Calculated properties

We ran r2SCAN+rVV10 on Ag₂GeTe₃ (Imm2, orthorhombic) and found that its plasma frequency is 1.27 eV, its rms Fermi velocity is 3.40 ×10⁵ m/s, its resistivity times mean free path is 112 ×10⁻¹⁶ Ω m², its lowest plasma frequency is 0.90 eV, its highest plasma frequency is 1.63 eV and its resistivity times mean free path along best axis is 78.1 ×10⁻¹⁶ Ω m².
We ran r2SCAN meta-GGA on intermetallic Ba₂Rh₃ (Fdd2, orthorhombic) and found that its formation energy is -0.2 eV/atom.
When A15 V₃Ir (uniaxial strain ∥ [001]: +3%) is calculated with DFT (PBEsol), the lowest optical phonon at the zone centre (negative if imaginary) is 128.9 cm⁻¹.
When CoF3 (C2/c) is calculated with HSE06 hybrid DFT, the electronic permittivity is 2.94, the refractive index is 1.71, the birefringence is 0.067, the reflectance below the gap is 0.069 and the electronic polarisability is 4.49 Å³ per formula unit. In experiments on CoF3 (R-3c), the refractive index is 1.703 (at 589 nm, middle principal value).
We ran PET-OMat-S (machine-learned potential) on barium silver germanide (BaAg₂Ge₃) (P6/mmm, hexagonal) (remark: without LO-TO splitting) and found that its highest zone-center phonon is 173 cm-1.
When BiTe (Fm-3m) is calculated with r2SCAN+rVV10, the spin polarisation of the current, negative for the minority spin is 0.00 %, the root-mean-square Fermi velocity is 14.36 10⁵ m/s, the lowest plasma frequency of any direction is 10.37 eV, the resistivity times mean free path is 6.7 10⁻¹⁶ Ω m², the resistivity times mean free path, along the best axis is 6.7 10⁻¹⁶ Ω m² and the resistivity times mean free path, along the worst axis is 6.7 10⁻¹⁶ Ω m².
When antiperovskite lithium oxybromide is calculated with r2SCAN meta-GGA, the mean Bader charge (Li) is 0.89 e, the mean Bader charge (O) is -1.73 e and the mean Bader charge (Br) is -0.95 e.
We ran r2SCAN meta-GGA on intermetallic Ti₈VGa₂ (Immm, orthorhombic) and found that its magnetic moment is 0.0 μB/atom.
When BaLa3 (P4/mmm) is calculated with PET-OMAD-S (machine-learned potential) (remark: doubtful: it relaxed to a cell whose proportions differ from the given one's by over 8%), the elastic constant C44 is 5.37 GPa, the Poisson's ratio (Hill average) is 0.334, the longitudinal speed of sound in a polycrystal is 1.987 km/s, the transverse speed of sound in a polycrystal is 0.991 km/s and the elastic Debye temperature is 98.01 K.
When intermetallic La₉InSn₂ (P4/mmm, tetragonal) is calculated with r2SCAN meta-GGA, the elastic constant (C11) is 64.0 GPa, the elastic constant (C12) is 27.3 GPa, the elastic constant (C13) is 27.3 GPa, the elastic constant (C33) is 63.2 GPa, the elastic constant (C44) is 30.2 GPa and the elastic constant (C66) is 29.4 GPa.
When thallium bismuth sulfide (R3̄m, rhombohedral) is calculated with HSE06 + SOC, the undoped conductivity over relaxation time (300 K) is 0.0025 ×10¹⁸ per Ω m s, the undoped conductivity over relaxation time (600 K) is 0.097 ×10¹⁸ per Ω m s and the undoped conductivity over relaxation time (900 K) is 0.49 ×10¹⁸ per Ω m s.
When sodium lithium neptunium bromide (NaLi₂NpBr₈) (P1̄, triclinic) is calculated with r2SCAN+rVV10 shifted to the HSE06 gap, the refractive index at long wavelengths is 2.12, the electronic permittivity is 4.51, the refractive index at 589 nm is 2.05, the birefringence at long wavelengths is 0.189, the birefringence at 589 nm is 0.506 and the onset of direct absorption at 1 per μm is 1.25 eV.
When CoPt(100) [P4/mmm] on ThNi₂(101̄0) [P6/mmm] is calculated with r2SCAN+rVV10, the work of separation is 4.98 J/m², the shortest distance across is 2.42 Å and the contact potential is 0.08 eV.
We ran PET-OMat-S (machine-learned potential) on intermetallic La₆InSn₂ (P6̄2m, hexagonal) and found that its bulk modulus is 38 GPa.
When the (100) surface plane of hafnium niobium germanide (Hf₂NbGe₂) (P4/mbm, tetragonal) is calculated with r2SCAN+rVV10, the surface energy is 2.5 J/m2.
When γ-Mo₄O₁₁ (Pnma, orthorhombic) is calculated with HSE06 hybrid DFT, the magnetic moment is 0.0 μB/atom.
When thallium gallium aluminum antimonide (Tl₂Ga₂AlSb₅) (R3m, rhombohedral) is calculated with DFT (PBEsol) (remark: without LO-TO splitting), the highest zone-center phonon is 304 cm-1.
When ordered CdTe₀.₅S₀.₅ (P4̄m2, tetragonal) (absolute temperature 300 K) is calculated with r2SCAN+rVV10, the frequency below which heat is carried (50%) is 25 cm-1 and the frequency below which heat is carried (90%) is 65 cm-1.
When recoil-free γ-ray resonance absorption by ruthenium-99 in intermetallic Sc₃RuPt₂ (P4/mmm, tetragonal) is calculated with r2SCAN meta-GGA, the isomer shift against Ru metal (Ru) is -0.17 mm/s, the quadrupole coupling (Ru) is 0.22 mm/s, the field gradient Vzz (Ru) is 2.85 ×10²¹ V/m² and the field gradient's asymmetry (Ru) is 0.00.
We ran r2SCAN meta-GGA on SrPb₂O₂Se (P2₁/m, monoclinic) (absolute temperature 600 K) and found that its cubic forces at classical thermal displacements percent of harmonic is 29, its four phonon percent of heat carrying phonons scattering is 21 and its tunnelling percent of conductivity is 24.
When sodium praseodymium telluride (NaPrTe₂) (Fd3̄m, cubic) is calculated with r2SCAN+rVV10 shifted to the HSE06 gap, the direct absorption at 589 nm is 0.65 per μm and the efficiency of an ideal solar cell 0.5 μm thick by direct absorption is 17.0 %.
When intermetallic YSc₂Ag₂ (Cmcm, orthorhombic) is calculated with r2SCAN meta-GGA, the resistivity times mean free path along worst axis is 22.7 ×10⁻¹⁶ Ω m².
When C15H13Br4NO4 (P-1) is calculated with r2SCAN+rVV10, the hole mass (at 6° from a) is 5.7 m_e, the hole mass (at 17° from [1−1−1]) is 16 m_e and the hole mass (at 25° from [01−1]) is 42 m_e.
We ran HSE06 with spin-orbit coupling on BiTaO4 (Pnna) and found that its inversion energy by HSE06 (negative if inverted) is 4.25 eV, its band gap by HSE06 with spin-orbit coupling is 4.16 eV and its topological band gap by HSE06 is 0.00 eV.
We ran r2SCAN meta-GGA on gadolinium rhenium silicide (Gd₂Re₃Si₅) (P4/mnc, tetragonal) and found that its mean Bader charge (Gd) is 1.54 e, its mean Bader charge (Re) is -0.79 e and its mean Bader charge (Si) is -0.14 e.
We ran r2SCAN meta-GGA on intermetallic Mg₃ZrPt₄ (P4/mmm, tetragonal) and found that its hydrostatic bulk modulus is 136 GPa.
We ran r2SCAN meta-GGA on bytízite (Cu₃SbSe₃) and found that its mean phonon frequency (Cu) is 107 cm-1, its mean phonon frequency (Sb) is 107 cm-1 and its mean phonon frequency (Se) is 145 cm-1.
We ran r2SCAN meta-GGA on AuScAs₂O₇ (C2, monoclinic) and found that its r2SCAN gap without the coupling is 2.12 eV.
When beta-lead dioxide is calculated with r2SCAN meta-GGA, the states at the Fermi level per eV per atom of its element (Pb 6s) is 0.004, the states at the Fermi level per eV per atom of its element (Pb 6p) is 0.001 and the states at the Fermi level per eV per atom of its element (O 2p) is 0.060.
When Sc7V9O24 (P1) is calculated with r2SCAN+U, the elastic constant (C11) is 318 GPa, the elastic constant (C12) is 137 GPa, the elastic constant (C13) is 135 GPa, the elastic constant (C22) is 318 GPa, the elastic constant (C23) is 139 GPa and the elastic constant (C33) is 306 GPa.
When an ordered Cd₀.₂Hg₀.₄Zn₀.₄Te(100) slab (C2, monoclinic) (15.0 Å thick film) is calculated with HSE06 hybrid DFT, the surface electron affinity is 4.2 eV.
We ran r2SCAN meta-GGA on intermetallic FrPtTl (C2/m, monoclinic) and found that its field gradient Vzz (Fr) is -11.5 ×10²¹ V/m², its field gradient's asymmetry (Fr) is 0.33, its field gradient Vzz (Tl) is 16.6 ×10²¹ V/m² and its field gradient's asymmetry (Tl) is 0.48.